Simulation summary

| Compound | Space group | System | Functional | V/N [A^3/atom] |
|---|---|---|---|---|
| Al8P2As4BiSb | I-42m | - | GFN1-xTB (tight binding) | 23.6 |
| TmCrCl6 | C2 | - | r²SCAN+U+rVV10 | 25.2 |
| Ni5AlP | P4/mmm | - | r²SCAN | 11.2 |
| Zr2P2TeSe | Imm2 | - | rev-vdW-DF2 | 20.8 |
| TaNbV2Ni2 | Amm2 | - | r²SCAN | 13.8 |
| Sr2PtSn6 | Amm2 | - | r²SCAN | 29.0 |
| HfRh2Zn | Fm-3m | - | MS0 | 14.8 |
| In2SbTe | P4/mmm | - | LDA | 27.7 |
| In2GaBAs4 | Pmm2 | - | r²SCAN | 22.9 |
| MgPt2Al2 | P-3m1 | - | r²SCAN | 16.6 |
| EuCuP | P63/mmc | - | r²SCAN | 19.4 |
| Hg5Al2Te8 | I-4m2 | - | r²SCAN | 34.0 |
| SrCa4O5 | C2/m | under biaxial strain of +1.6% in the (001) plane | r²SCAN | 14.8 |
| NiCu3Al2 | Cmmm | - | HSE | 12.4 |
| Fr3O4At | Imm2 | - | r²SCAN+rVV10 | 26.6 |
| AuIrS2 | P2/c | - | r²SCAN | 18.7 |